DFT results

[r2SCAN+rVV10] lead tin telluride (PbSnTe2) (R-3m): field gradient Vzz (Pb) = -0.90 ×10²¹ V/m², field gradient's asymmetry (Pb) = 0.00, field gradient Vzz (Sn) = 0.34 ×10²¹ V/m², field gradient's asymmetry (Sn) = 0.00, field gradient Vzz (Te) = -0.22 ×10²¹ V/m², field gradient's asymmetry (Te) = 0.00
[DFT-r2SCAN] ErCo(CN)6 (P6_3/mmc): field gradient Vzz (N) = -5.34 ×10²¹ V/m², field gradient's asymmetry (N) = 0.01, quadrupole coupling size (N) = 2.64 MHz, highest NQR line (N) = 1.99 MHz
[DFT-r2SCAN] Fe4Ni15Si (P4/mmm): field gradient Vzz (Si) = -0.15 ×10²¹ V/m², field gradient's asymmetry (Si) = 0.00
[DFT-r2SCAN] Sc-Mg-Ga compound Sc3Mg2Ga4 (C2/m): field gradient Vzz (Mg) = 1.63 ×10²¹ V/m², field gradient's asymmetry (Mg) = 0.34, quadrupole coupling size (Mg) = 7.85 MHz, highest NQR line (Mg) = 2.30 MHz
[r2SCAN+U] manganous pyrophosphate (P2_1/c): field gradient Vzz (Mn) = 3.89 ×10²¹ V/m², field gradient's asymmetry (Mn) = 0.45, quadrupole coupling size (Mn) = 31.0 MHz, highest NQR line (Mn) = 8.97 MHz, field gradient Vzz (P) = 6.41 ×10²¹ V/m², field gradient's asymmetry (P) = 0.14
[r2SCAN+rVV10] Y6Ge3TeS2 (C2/m): field gradient Vzz (Te) = -4.76 ×10²¹ V/m², field gradient's asymmetry (Te) = 0.81, field gradient Vzz (S) = -1.23 ×10²¹ V/m², field gradient's asymmetry (S) = 0.62, quadrupole coupling size (S) = 2.06 MHz, highest NQR line (S) = 1.09 MHz
[r2SCAN+rVV10] C8H4BrN2OTl (P2_1/c): field gradient Vzz (Br) = 72.7 ×10²¹ V/m², field gradient's asymmetry (Br) = 0.08, quadrupole coupling size (Br) = 542 MHz, highest NQR line (Br) = 271 MHz
[DFT-r2SCAN] Hf-Mo-Co compound Hf2MoCo3 (P6_3/mmc): field gradient Vzz (Hf) = 6.81 ×10²¹ V/m², field gradient's asymmetry (Hf) = 0.17, quadrupole coupling size (Hf) = 555 MHz, highest NQR line (Hf) = 119 MHz, field gradient Vzz (Mo) = -3.41 ×10²¹ V/m², field gradient's asymmetry (Mo) = 0.26
[DFT-r2SCAN] Y-Sc-Mg compound YScMg4 (F-43m): field gradient Vzz (Y) = 0.00 ×10²¹ V/m², field gradient Vzz (Sc) = 0.00 ×10²¹ V/m², field gradient Vzz (Mg) = 0.44 ×10²¹ V/m², field gradient's asymmetry (Mg) = 0.00, quadrupole coupling size (Mg) = 2.14 MHz, highest NQR line (Mg) = 0.641 MHz
[r2SCAN+rVV10] Mg3InBi (P-1): field gradient Vzz (In) = -5.04 ×10²¹ V/m², field gradient's asymmetry (In) = 0.93, quadrupole coupling size (In) = 94.1 MHz, highest NQR line (In) = 14.5 MHz, field gradient Vzz (Bi) = -20.1 ×10²¹ V/m², field gradient's asymmetry (Bi) = 0.35
[r2SCAN+rVV10] K2TlI3 (Immm): field gradient Vzz (K) = 0.029 ×10²¹ V/m², field gradient's asymmetry (K) = 0.57, quadrupole coupling size (K) = 0.042 MHz, highest NQR line (K) = 0.022 MHz, field gradient Vzz (Tl) = -1.23 ×10²¹ V/m², field gradient's asymmetry (Tl) = 0.14
[DFT-r2SCAN] Ti3NiPt2GaAl2 (Amm2): field gradient Vzz (Ni) = 0.44 ×10²¹ V/m², quadrupole coupling size (Ni) = 1.72 MHz, highest NQR line (Ni) = 0.863 MHz, field gradient Vzz (Ga) = 4.21 ×10²¹ V/m², field gradient's asymmetry (Ga) = 0.34